Q: What does DFT-r2SCAN give for Zn<sub>3</sub>AuY (Cmcm)?
A: The volume is 18.6 Å³/atom.

Q: What does MS-B86bl give for Hf<sub>6</sub>N<sub>2</sub>O (P-31m)?
A: The volume is 15.2 Å³/atom.